DFT results

Formula  Space group  Method  Result
GaInO3 II  -  r2SCAN  rms displacement along one axis (O, 0 K) 5.2 pm; rms displacement along one axis (O, 300 K) 7.1 pm; rms displacement along one axis (Ga, 0 K) 3.5 pm; rms displacement along one axis (Ga, 300 K) 5.9 pm; rms displacement along one axis (In, 0 K) 3.3 pm; rms displacement along one axis (In, 300 K) 6.6 pm
SrTaSbO6  P-31c  r2SCAN  rms displacement along one axis (Ta, 0 K) 3.1 pm; rms displacement along one axis (Ta, 300 K) 8.4 pm
ordered GaSb0.75As0.25  I-42m  r2SCAN  rms displacement along one axis (Ga, 0 K) 4.4 pm; rms displacement along one axis (Ga, 300 K) 10.2 pm; rms displacement along one axis (As, 0 K) 4.1 pm; rms displacement along one axis (As, 300 K) 9.2 pm; rms displacement along one axis (Sb, 0 K) 3.8 pm; rms displacement along one axis (Sb, 300 K) 9.4 pm
rutile tin dioxide  -  r2SCAN  rms displacement along one axis (O, 0 K) 5.3 pm; rms displacement along one axis (O, 300 K) 7.4 pm; rms displacement along one axis (Sn, 0 K) 2.9 pm; rms displacement along one axis (Sn, 300 K) 5.4 pm
barium tritelluride  P-421m  r2SCAN  rms displacement along one axis (Te, 0 K) 4.3 pm; rms displacement along one axis (Te, 300 K) 11.9 pm; rms displacement along one axis (Ba, 0 K) 4.5 pm; rms displacement along one axis (Ba, 300 K) 13.4 pm
CuAu-type copper indium sulfide  -  r2SCAN  rms displacement along one axis (S, 0 K) 5.1 pm; rms displacement along one axis (S, 300 K) 9.9 pm; rms displacement along one axis (Cu, 0 K) 5.6 pm; rms displacement along one axis (Cu, 300 K) 13.5 pm; rms displacement along one axis (In, 0 K) 4.1 pm; rms displacement along one axis (In, 300 K) 10.2 pm